DFT results

Ca2Ni2P (C2/c) by DFT-r2SCAN -> Fermi-level DOS projected onto Ca 3d orbitals (per eV per Ca atom) 0.31, Fermi-level DOS projected onto Ni 3d orbitals (per eV per Ni atom) 0.56, Fermi-level DOS projected onto P 3p orbitals (per eV per P atom) 0.37
AuIr2Y5 (I4/mcm, tetragonal) by DFT-r2SCAN -> Fermi-level DOS projected onto Y 4d orbitals (per eV per Y atom) 0.69, Fermi-level DOS projected onto Ir 5d orbitals (per eV per Ir atom) 0.18, Fermi-level DOS projected onto Au 5d orbitals (per eV per Au atom) 0.060
Ca2PdPt3Sb4 (P-4m2) by DFT-r2SCAN -> Fermi-level DOS projected onto Ca 3d orbitals (per eV per Ca atom) 0.27, Fermi-level DOS projected onto Pd 4d orbitals (per eV per Pd atom) 0.36, Fermi-level DOS projected onto Pt 5d orbitals (per eV per Pt atom) 0.31, Fermi-level DOS projected onto Sb 5s orbitals (per eV per Sb atom) 0.069, Fermi-level DOS projected onto Sb 5p orbitals (per eV per Sb atom) 0.44
K8Tl11 (R-3c, rhombohedral) by DFT-r2SCAN -> Fermi-level DOS projected onto Tl 6s orbitals (per eV per Tl atom) 0.043, Fermi-level DOS projected onto Tl 6p orbitals (per eV per Tl atom) 0.39
CHf2Sn MAX phase by DFT-r2SCAN -> Fermi-level DOS projected onto Hf 5d orbitals (per eV per Hf atom) 0.54, Fermi-level DOS projected onto Sn 5s orbitals (per eV per Sn atom) 0.025, Fermi-level DOS projected onto Sn 5p orbitals (per eV per Sn atom) 0.23, Fermi-level DOS projected onto C 2p orbitals (per eV per C atom) 0.064
V3Mn2Ga2 (R-3m) by DFT-r2SCAN -> Fermi-level DOS projected onto V 3d orbitals (per eV per V atom) 0.26, Fermi-level DOS projected onto Mn 3d orbitals (per eV per Mn atom) 0.17, Fermi-level DOS projected onto Ga 4s orbitals (per eV per Ga atom) 0.006, Fermi-level DOS projected onto Ga 4p orbitals (per eV per Ga atom) 0.041
Ba3In2Ge4 (C2/m) by DFT-r2SCAN -> Fermi-level DOS projected onto Ba 5d orbitals (per eV per Ba atom) 0.55, Fermi-level DOS projected onto In 5s orbitals (per eV per In atom) 0.045, Fermi-level DOS projected onto In 5p orbitals (per eV per In atom) 0.40, Fermi-level DOS projected onto Ge 4s orbitals (per eV per Ge atom) 0.029, Fermi-level DOS projected onto Ge 4p orbitals (per eV per Ge atom) 0.26
CrPTa (P4/nmm, tetragonal) by DFT-r2SCAN -> Fermi-level DOS projected onto Ta 5d orbitals (per eV per Ta atom) 0.37, Fermi-level DOS projected onto Cr 3d orbitals (per eV per Cr atom) 0.67, Fermi-level DOS projected onto P 3p orbitals (per eV per P atom) 0.032
Sr2Pt4SnSi3 (P-4m2) by DFT-r2SCAN -> Fermi-level DOS projected onto Sr 4d orbitals (per eV per Sr atom) 0.37, Fermi-level DOS projected onto Pt 5d orbitals (per eV per Pt atom) 0.27, Fermi-level DOS projected onto Sn 5s orbitals (per eV per Sn atom) 0.032, Fermi-level DOS projected onto Sn 5p orbitals (per eV per Sn atom) 0.32, Fermi-level DOS projected onto Si 3p orbitals (per eV per Si atom) 0.39
Ir3Ni2Sr (P6/mmm, hexagonal) by DFT-r2SCAN -> Fermi-level DOS projected onto Sr 4d orbitals (per eV per Sr atom) 0.14, Fermi-level DOS projected onto Ni 3d orbitals (per eV per Ni atom) 0.87, Fermi-level DOS projected onto Ir 5d orbitals (per eV per Ir atom) 1.12
SrPtSnSi2 (I4mm) by DFT-r2SCAN -> Fermi-level DOS projected onto Sr 4d orbitals (per eV per Sr atom) 0.17, Fermi-level DOS projected onto Pt 5d orbitals (per eV per Pt atom) 0.21, Fermi-level DOS projected onto Sn 5s orbitals (per eV per Sn atom) 0.021, Fermi-level DOS projected onto Sn 5p orbitals (per eV per Sn atom) 0.37, Fermi-level DOS projected onto Si 3p orbitals (per eV per Si atom) 0.30
antiperovskite Mn3NPt (Pm-3m, cubic) by DFT-r2SCAN -> Fermi-level DOS projected onto Mn 3d orbitals (per eV per Mn atom) 0.37, Fermi-level DOS projected onto Pt 5d orbitals (per eV per Pt atom) 0.24, Fermi-level DOS projected onto N 2p orbitals (per eV per N atom) 0.069
KAu4Sn6 (Fddd) by DFT-r2SCAN -> Fermi-level DOS projected onto Au 5d orbitals (per eV per Au atom) 0.070, Fermi-level DOS projected onto Sn 5s orbitals (per eV per Sn atom) 0.060, Fermi-level DOS projected onto Sn 5p orbitals (per eV per Sn atom) 0.35
AgMg2Pd (Fm-3m, cubic) by DFT-r2SCAN -> Fermi-level DOS projected onto Pd 4d orbitals (per eV per Pd atom) 0.15, Fermi-level DOS projected onto Ag 4d orbitals (per eV per Ag atom) 0.032
C2Nb3P2V (P3m1, trigonal) by DFT-r2SCAN -> Fermi-level DOS projected onto Nb 4d orbitals (per eV per Nb atom) 0.48, Fermi-level DOS projected onto V 3d orbitals (per eV per V atom) 0.94, Fermi-level DOS projected onto C 2p orbitals (per eV per C atom) 0.083, Fermi-level DOS projected onto P 3p orbitals (per eV per P atom) 0.11
Hf2SbZr (Cmcm, orthorhombic) by DFT-r2SCAN -> Fermi-level DOS projected onto Hf 5d orbitals (per eV per Hf atom) 0.84, Fermi-level DOS projected onto Zr 4d orbitals (per eV per Zr atom) 1.12, Fermi-level DOS projected onto Sb 5s orbitals (per eV per Sb atom) 0.016, Fermi-level DOS projected onto Sb 5p orbitals (per eV per Sb atom) 0.11
Ga2IrMgSr2 (Ibam, orthorhombic) by DFT-r2SCAN -> Fermi-level DOS projected onto Sr 4d orbitals (per eV per Sr atom) 0.55, Fermi-level DOS projected onto Ir 5d orbitals (per eV per Ir atom) 0.56, Fermi-level DOS projected onto Ga 4s orbitals (per eV per Ga atom) 0.021, Fermi-level DOS projected onto Ga 4p orbitals (per eV per Ga atom) 0.60
B4CaIr4 (P42/n, tetragonal) by DFT-r2SCAN -> Fermi-level DOS projected onto Ca 3d orbitals (per eV per Ca atom) 0.26, Fermi-level DOS projected onto Ir 5d orbitals (per eV per Ir atom) 0.77, Fermi-level DOS projected onto B 2p orbitals (per eV per B atom) 0.19
AuBIr (Fddd, orthorhombic) by DFT-r2SCAN -> Fermi-level DOS projected onto Ir 5d orbitals (per eV per Ir atom) 0.26, Fermi-level DOS projected onto Au 5d orbitals (per eV per Au atom) 0.057, Fermi-level DOS projected onto B 2p orbitals (per eV per B atom) 0.13
SrLa2Au2 (P4/mbm) by DFT-r2SCAN -> Fermi-level DOS projected onto Sr 4d orbitals (per eV per Sr atom) 1.14, Fermi-level DOS projected onto La 5d orbitals (per eV per La atom) 1.72, Fermi-level DOS projected onto La 4f orbitals (per eV per La atom) 0.18, Fermi-level DOS projected onto Au 5d orbitals (per eV per Au atom) 0.069
MnFePt2 (P4/mmm) by DFT-r2SCAN -> Fermi-level DOS projected onto Mn 3d orbitals (per eV per Mn atom) 0.17, Fermi-level DOS projected onto Fe 3d orbitals (per eV per Fe atom) 0.69, Fermi-level DOS projected onto Pt 5d orbitals (per eV per Pt atom) 0.17
Ti2Cu2GeSiAs2 (P-4m2) by DFT-r2SCAN -> Fermi-level DOS projected onto As 4p orbitals (per eV per As atom) 0.11
Ag5F2Se2 (C2/m, monoclinic) by DFT-r2SCAN -> Fermi-level DOS projected onto Ag 4d orbitals (per eV per Ag atom) 0.21, Fermi-level DOS projected onto Se 4p orbitals (per eV per Se atom) 0.87, Fermi-level DOS projected onto F 2p orbitals (per eV per F atom) 0.060
ScNi5Ge2 (Immm) by DFT-r2SCAN -> Fermi-level DOS projected onto Sc 3d orbitals (per eV per Sc atom) 0.49, Fermi-level DOS projected onto Ni 3d orbitals (per eV per Ni atom) 0.64, Fermi-level DOS projected onto Ge 4s orbitals (per eV per Ge atom) 0.033, Fermi-level DOS projected onto Ge 4p orbitals (per eV per Ge atom) 0.31